Task: estimate the r2SCAN+rVV10 result for MgAl2Se4 in R-3m.
Answer: exfoliation energy per unit area 14.7 meV/Å²